Computed values

## PbPuF6 (R-3m)
r2SCAN results
unit cell volume (hexagonal axes): 585.8 Å³
number of atoms in the cell: 24

## Na2Al2Si3O10 (P-1)
r2SCAN results
unit-cell volume: 701.8 Å³
number of atoms in the cell: 68
volume per atom: 10.32 Å³

## PtS₂Se₂Ta (C2/m)
LDA results
conventional cell volume (Z = 2): 239.0 Å³

## InPtSn (F-43m)
r2SCAN+rVV10 results
unit cell volume (12 atoms): 262.2 Å³

## ZrOs2 (P63/mmc)
MACE-MPA-0 (machine-learned potential) results
volume of the conventional unit cell: 204.1 Å³
number of formula units Z: 4

## PdTa (P4/nmm)
r2SCAN+rVV10 results
conventional cell volume: 65.30 Å³
number of formula units Z: 2
volume per atom: 16.32 Å³

## Be2Ru (P63/mmc)
r2SCAN results
cell volume (12 atoms): 113.5 Å³
volume per atom: 9.461 Å³

## CaAl2SnO6 (P-3m1)
r2SCAN+D3(BJ) results
unit-cell volume: 112.2 Å³
number of atoms in the cell: 10

## CsLiSi₂ (Fd-3m)
r2SCAN results
unit cell volume (64 atoms): 1947 Å³

## Ga₂IrRh (P4/mmm)
r2SCAN results
unit cell volume: 54.88 Å³
number of formula units Z: 1

## Br₄MgSr (P4/mmm)
PET-MAD-S 1.6 (machine-learned potential) results
cell volume: 178.7 Å³
number of formula units Z: 1

## Br₆Cs₂MnPb (P-3m1)
PBEsol results
remark: doubtful: two programs disagree under PBEsol
cell volume V: 363.8 Å³
number of formula units Z: 1